Formula  Theory  Remark  Result
LaScO3/SrSnO3 on KTaO3(001)  a dielectric-dependent hybrid with spin–orbit coupling  -  hole barrier from the first layer into the second layer 0.716 eV; computed band gap of the first layer 6.200 eV; computed band gap of the second layer 4.530 eV
Ga0.25Al0.75N/Ga0.5625Al0.4375N heterostructure, pseudomorphic on AlN(0001)  HSE06 with spin–orbit coupling  this method failed a lab check: barrier for holes  hole barrier from the first layer into the second layer -0.341 eV